Calculations on the chromium zirconium tin oxide CrZrSnO6 (space group P4_2nm) with r2SCAN+U yield a Cr-site Vzz of -9.09 ×10²¹ V/m², a quadrupole asymmetry parameter for chromium of 0.39, a magnitude of the Cr quadrupole coupling constant of 33.0 MHz, a highest nuclear quadrupole resonance frequency of chromium of 16.9 MHz, a Zr-site Vzz of 8.19 ×10²¹ V/m² and a quadrupole asymmetry parameter for zirconium of 0.17.
With r2SCAN+rVV10, we obtain for the titanium ruthenium arsenide TiRuAs (space group P-62m) a shear modulus μ of 89 GPa and a Young modulus of 234 GPa.
With r2SCAN+rVV10, we obtain for the potassium yttrium plutonium selenide K2YPuSe4 (space group P2/m) a V/N of 29.3 Å³ per atom.
With HSE, we obtain for Si_{Ga}–Mg_{Ga} in β-Ga2O3 a spin magnetic moment in the +1 charge state of 1 μB and a spin magnetic moment in the 0 charge state of 0 μB.
With r²SCAN, we obtain for Sc11Ag4Zn9 intermetallic (space group Cmmm) an average net Bader charge per Sc atom of 1.48 e, an average net Bader charge per Ag atom of -1.31 e and an average net Bader charge per Zn atom of -1.22 e.
With r²SCAN, we obtain for Ti3VGa2 intermetallic (space group Cmmm) an electronic density of states at the Fermi level N(EF) of 0.69 per eV per atom.
Calculations on Y4GaPTe2 (space group P2/m) with r2SCAN+rVV10 yield an average Bader volume per Y atom of 16.6 Å3, an average Bader volume per Ga atom of 34.6 Å3, an average Bader volume per P atom of 32.6 Å3 and an average Bader volume per Te atom of 39.8 Å3.
Calculations on holes in cesium silver bromide CsAgBr2 (space group Cmcm) with HSE06 + SOC yield a maximum power factor per unit relaxation time (PF/τ) at 300 K of 22 ×10¹⁰ W/(m K² s), a maximum power factor per unit relaxation time (PF/τ) at 600 K of 42 ×10¹⁰ W/(m K² s) and a maximum power factor per unit relaxation time (PF/τ) at 900 K of 56 ×10¹⁰ W/(m K² s).
Calculations on WSnS2Te2 (space group C2) with LDA (remark: doubtful: it includes the strain energy of another functional's geometry) yield a formation enthalpy of -0.08 eV atom⁻¹.
With r²SCAN, we obtain for the point defect V_{O}^0 in B-type Sc2O3 (4i site at (0.29, 0, 0.38), O-rich conditions) an energy of formation with atoms fixed at their unrelaxed positions of 6.71 eV and a total magnetic moment change ΔM of 0.0 μB.
Calculations on the lithium chloride LiCl3 (space group P2_1/m) with r2SCAN + SOC yield a r²SCAN bandgap including SOC of 2.34 eV.
Calculations on holes in Sb3AsTe6 (space group P2_1/m) with HSE06 + SOC yield a maximum power factor per unit relaxation time (PF/τ) at 300 K of 8.7 ×10¹⁰ W/(m K² s), a maximum power factor per unit relaxation time (PF/τ) at 600 K of 13 ×10¹⁰ W/(m K² s) and a maximum power factor per unit relaxation time (PF/τ) at 900 K of 16 ×10¹⁰ W/(m K² s).
With r2SCAN+rVV10, we obtain for C32H36Al2Cl2CrN2S2 (space group P-1) an energy above the hull (EAH) of 220 meV per atom, an E_coh of 4.79 eV atom⁻¹ and a ρ of 1.45 g/cm³.
Calculations on the (11-20) surface of vanadium gallium carbide V2GaC (space group R-3m) (4.4 Å thin film) with r²SCAN yield a specific surface energy of 2.53 J/m2.
Calculations on Ti2RuRh intermetallic (space group Fm-3m) with SG4 yield a formation enthalpy of -0.72 eV atom⁻¹.
Calculations on the bismuth scandium oxide BiScO3 (space group R3m) with r²SCAN yield an average Bader volume per Bi atom of 21.3 Å3, an average Bader volume per Sc atom of 8.4 Å3 and an average Bader volume per O atom of 14.5 Å3.